Simulation summary

NaRaPS₄ in P2₁/m / r2SCAN+rVV10 / electron mass (along b) 0.59 m_e / electron mass (at 19° from [10−1]) 0.69 m_e / electron mass (at 4° from [101]) 3.5 m_e
C28H20N6 in P-1 / r2SCAN+rVV10 / energy above hull 272 meV/atom / cohesive energy 5.30 eV/atom / density 1.36 g/cm³
Pb₇Bi₄Se₁₃ in C2/m / AMSET without the carriers' screening of phonons (r2SCAN's bands fitted to HSE06's, with spin-orbit coupling) / mobility of electrons at 600 K by AMSET 73 cm²/(V s) / peak power factor with electrons at 600 K by AMSET 3.3 μW/(cm K²) / Seebeck coefficient with 10¹⁹ electrons per cm³ at 600 K by AMSET -177 μV/K / peak figure of merit with electrons at 600 K for an assumed lattice 0.17 / mobility of electrons at 600 K by AMSET along the second-best axis 73 cm²/(V s) / rate at which polar phonons scatter electrons in the pure crystal at 600 K 118.8 per ps
ordered Sn₀.₂₅Ge₀.₇₅Se in R3m, temperature: 900, bands: hse06, carriers: electrons, doping: 19 / AMSET without the carriers' screening of phonons (r2SCAN's bands fitted to HSE06's, with spin-orbit coupling) / Seebeck coefficient with 10¹⁹ electrons per cm³ at 900 K by AMSET -264 μV/K / peak power factor with electrons at 900 K by AMSET 31.4 μW/(cm K²) / peak power factor with electrons at 900 K by AMSET along the best axis 40.2 μW/(cm K²) / ratio of the best axis's peak power factor with electrons at 900 K by AMSET to the worst axis's at that doping 1.5 / peak figure of merit with electrons at 900 K for an assumed lattice 1.14
Rb₂LaBiSe₄ in P2/m / r2SCAN+rVV10 / electron mass (along b) 0.18 m_e / electron mass (at 11° from the normal to the bc plane) 0.63 m_e / electron mass (at 11° from c) 1.5 m_e
SrLaSbTe in R3m, Te on Sb's site, in the growth that favours it most / r2SCAN+rVV10 with HSE06 band edges / formation energy with Fermi level at valence band top (charge +1) -0.83 eV / formation energy with Fermi level at valence band top (charge 0) 0.06 eV
ordered W₀.₇₅Mo₀.₂₅Se₂ in P6̄m2 / r2SCAN+rVV10 / mean Bader charge (W) 1.17 e / mean Bader charge (Mo) 1.06 e / mean Bader charge (Se) -0.57 e
FeCo3 in Fm-3m, at 300 K / r²SCAN (remark: metallic, and in good metals electrons carry most of the heat; the lattice part leaves out scattering by electrons, so may be too high) / electronic thermal conductivity by Wiedemann Franz at 300 K (PBEsol) 200 W/(m K) / lattice thermal conductivity 40 W/(m K) / isotopically pure lattice thermal conductivity 41 W/(m K) / lattice thermal conductivity in 100 nm grains 29 W/(m K) / lattice thermal diffusivity 12 mm²/s / isochoric heat capacity 3.39 MJ/(m³ K) / heat capacity weighted anharmonic linewidth percent of frequency 0.40
NaNpBr₄ in Imma / r2SCAN+rVV10 / electron mass (along b) 7.9 m_e
YMg₄Ni₂ in P4₂/mnm / r²SCAN / formation energy -0.09 eV per atom
AgGaGeO₄ in I4̄, calculated at 600 K / r²SCAN / lattice thermal conductivity 1.3 W/(m K) / isotopically pure lattice thermal conductivity 1.3 W/(m K) / lattice thermal conductivity in 100 nm grains 1.2 W/(m K) / lattice thermal diffusivity 0.51 mm²/s / isochoric heat capacity 2.58 MJ/(m³ K) / heat capacity weighted anharmonic linewidth percent of frequency 7.3
SmBiNi₂O₆ in R3 / r2SCAN+U / net moment without 4f moments 0.00 μB per formula unit